Crystal	Space group	Theory	Result
Tm$_3$U$_2$O$_{10}$	#12	r²SCAN+U	sizes of spin moments without 4f moments (with spin-orbit coupling, U) 0.48 μB; net spin moment without 4f moments (with spin-orbit coupling) 0.86 μB per formula unit
Cs3Tm3PuS8	R-3m	r²SCAN+rVV10	sizes of spin moments without 4f moments (with spin-orbit coupling, Pu) 3.84 μB; net spin moment without 4f moments (with spin-orbit coupling) 3.85 μB per formula unit